Computed values

CrSbO4 [I41md] by r2SCAN+U -> largest atomic moment 2.41 μB, magnetisation 0.00 T, lead of parallel spins over the best other order -9 meV per magnetic atom